[r2SCAN+rVV10] NaLiZnBr4 (space group Pc): cell volume (14 atoms) = 414.5 Å³, volume per atom = 29.61 Å³
[GGA-PBEsol] KZnP (space group P-6m2): cell volume V = 71.51 Å³, number of formula units Z = 1
[PET-OMat-S (machine-learned potential)] PuOsB4 (space group Cmmm) (remark: not the ground state): cell volume V (24 atoms) = 247.1 Å³, volume per atom = 10.29 Å³
[r2SCAN+rVV10] Fr8Br3Cl5 (space group R-3m): volume of the unit cell (hexagonal axes) = 2222 Å³, number of atoms in the cell = 48
[r2SCAN+rVV10] BaBe2Cl6 (space group C2): volume of the unit cell = 406.4 Å³, number of formula units Z = 2, volume per atom = 22.58 Å³
[GGA-PBEsol] cubic LiI: conventional cell volume (8 atoms) = 205.6 Å³
[GGA-PBEsol] YMgPt2Sb2 (space group P-4m2): conventional cell volume (Z = 1) = 132.4 Å³, volume per atom = 22.07 Å³
[HSE03+SOC] Ta2NbSi (space group Ama2): cell volume (16 atoms) = 265.0 Å³
[BEEF-vdW] La2ScInN (space group P4/mmm): unit cell volume = 122.8 Å³, number of formula units Z = 1
[GGA-PBEsol] HfZr3O8 (space group C2/m): conventional cell volume = 302.7 Å³, number of formula units Z = 2
[GGA-PBEsol] HfCoPdIn (space group P-43m): unit cell volume = 254.5 Å³, number of atoms in the cell = 16
[r2SCAN meta-GGA] Tl2MnCl6 (space group Fm-3m): volume of the unit cell = 928.4 Å³, number of formula units Z = 4, volume per atom = 25.79 Å³
[r2SCAN meta-GGA] InGa4Sb3As2 (space group R3m): unit-cell volume (hexagonal axes) = 829.3 Å³, number of formula units Z = 3
[LAK] CoNiGeSi (space group Pmm2): unit-cell volume (Z = 1) = 48.75 Å³
[PBE+D3(BJ)] VSnS4 (space group P-3m1): conventional cell volume = 234.8 Å³, number of atoms in the cell = 12
[r2SCAN meta-GGA] Mg3MoN4 (space group P-1): unit cell volume (16 atoms) = 163.4 Å³
[GGA-PBEsol] antifluorite Na2S (space group Fm-3m): unit-cell volume = 273.5 Å³, number of formula units Z = 4
[HSE06 hybrid DFT] LiTl3F6 (space group Fm-3m): volume of the conventional unit cell = 635.2 Å³, number of formula units Z = 4, volume per atom = 15.88 Å³
[SevenNet-0 (machine-learned potential)] B5PAsSb3 (space group R3m): unit cell volume (hexagonal axes, Z = 3) = 488.2 Å³
[rev-vdW-DF2] h-WO3 (space group P6/mmm): volume of the conventional unit cell (Z = 3) = 183.1 Å³
[GGA-PBE] KAgO2 (space group P2_1/c): cell volume V (8 atoms) = 125.9 Å³
[r2SCAN+rVV10] Sn3Se5 (space group P21/m): cell volume V = 432.2 Å³, number of atoms in the cell = 16, volume per atom = 27.01 Å³
[HSE06 hybrid DFT] BaSnGeSbAs (space group Pm): volume of the conventional unit cell = 630.8 Å³, number of formula units Z = 4
[r2SCANh] Pb7HfSn8Te16 (space group P1): unit cell volume = 1058 Å³, number of formula units Z = 1, volume per atom = 33.05 Å³